## BaSnZr2O6 (I-42m)
MACE-MPA-0 (machine-learned potential) results
conventional cell volume: 296.2 Å³
number of atoms in the cell: 20

## CaMgAgAuGa (C222_1, orthorhombic)
WC results
volume of the unit cell: 420.7 Å³
number of formula units Z: 4

## Ga2AlPBi2 (Imm2, orthorhombic)
PET-OMAD-S (machine-learned potential) results
volume of the unit cell (12 atoms): 328.4 Å³

## GeSi11 (P3m1, trigonal)
SevenNet-l3i5 (machine-learned potential) results
cell volume: 248.1 Å³
number of atoms in the cell: 12
volume per atom: 20.68 Å³

## NbSb2 (C2/m)
r²SCAN results
unit cell volume (12 atoms): 274.9 Å³
volume per atom: 22.91 Å³

## Zn16TlGe8Si8As31 (P1, triclinic)
r2SCANh results
unit cell volume: 1416 Å³
number of formula units Z: 1

## C4H5N3Se5 (P-1, triclinic)
rVV10 results
volume of the conventional unit cell: 532.6 Å³
number of atoms in the cell: 34
volume per atom: 15.66 Å³

## SnGe2Si (I-42d, tetragonal)
HSE results
volume of the unit cell: 394.6 Å³
number of formula units Z: 4

## B2Al3As4Sb (Imm2, orthorhombic)
r²SCAN results
unit cell volume: 403.2 Å³
number of atoms in the cell: 20

## NbCoSi (F-43m, cubic)
HSE results
volume of the conventional unit cell: 171.9 Å³
number of formula units Z: 4

## NaSiC2 (P-3m1, trigonal)
r²SCAN results
cell volume V (8 atoms): 142.1 Å³
volume per atom: 17.76 Å³

## ScBiO2Se (I4mm)
MACE-MPA-0+D3(BJ) (machine-learned potential) results
unit-cell volume: 164.5 Å³
number of formula units Z: 2

## Re4Se5S3 (Cm)
rev-vdW-DF2 results
cell volume V: 471.2 Å³
number of formula units Z: 2

## W3NbSe2Te6 (Pm)
rev-vdW-DF2 results
conventional cell volume: 307.2 Å³
number of formula units Z: 1

## Ti2TaCu6Pt3 (Pmm2, orthorhombic)
PET-OMat-S (machine-learned potential) results
conventional cell volume (Z = 1): 169.7 Å³
volume per atom: 14.14 Å³

## PS3 (C2, monoclinic)
r2SCAN+rVV10 results
conventional cell volume: 385.8 Å³
number of formula units Z: 4

## Pt8Cu (I4/mmm, tetragonal)
PET-OMat-S (machine-learned potential) results
cell volume (18 atoms): 274.0 Å³
volume per atom: 15.22 Å³

## GaAlAsSb (Pmm2, orthorhombic)
PET-OMat-S (machine-learned potential) results
cell volume: 107.3 Å³
number of atoms in the cell: 4
volume per atom: 26.83 Å³

## Pt2AgAu (P2/m, monoclinic)
rev-vdW-DF2 results
unit cell volume (Z = 1): 64.72 Å³

## K5NaSe3 (P-62m)
GGA-PBE results
conventional cell volume (Z = 1): 335.4 Å³
volume per atom: 37.26 Å³

## Sr6Bi2AsSe (P2_1/c, monoclinic)
r2SCAN+rVV10 results
unit cell volume (20 atoms): 751.0 Å³

## AgP2 (silver diphosphide) (P2_1/c, monoclinic)
PBE+D3(BJ) results
volume of the conventional unit cell (Z = 4): 218.6 Å³
volume per atom: 18.22 Å³

## Cd3Sb2 (P-1, triclinic)
r2SCAN+rVV10 results
volume of the unit cell: 1195 Å³
number of atoms in the cell: 40
volume per atom: 29.87 Å³

## Fe4Co8In3Ga (Pm-3m)
GGA-PBEsol results
unit cell volume: 196.8 Å³
number of atoms in the cell: 16

## AgSn2BrCl4 (C2/m)
r2SCAN+rVV10 results
volume of the unit cell (Z = 2): 396.5 Å³

## CaSc3Se4 (Cmmm)
r²SCAN results
cell volume: 344.3 Å³
number of formula units Z: 2

## chopinite tribasic magnesium phosphate (P2_1/c, monoclinic)
r²SCAN results
unit cell volume (26 atoms): 285.0 Å³

## RbKZnSn (P2_1/m, monoclinic)
r²SCAN results
unit cell volume (8 atoms): 299.0 Å³

## CaCuPuSe3 (Cmcm, orthorhombic)
r²SCAN results
volume of the conventional unit cell (Z = 4): 580.8 Å³
volume per atom: 24.20 Å³

## FeAsO4 (C2221)
r2SCAN+U+rVV10 results
conventional cell volume (Z = 4): 355.4 Å³

## MgZnSn4O10 (Amm2, orthorhombic)
r²SCAN results
cell volume: 418.3 Å³
number of atoms in the cell: 32
volume per atom: 13.07 Å³

## AuAgIn3 (C2, monoclinic)
GGA-PBEsol results
unit-cell volume: 450.9 Å³
number of formula units Z: 4